According to SCAN, alpha-zirconium monosilicide [Pnma, orthorhombic] has a unit-cell volume of 141.2 Å³, a number of atoms in the cell of 8 and a volume per atom of 17.65 Å³.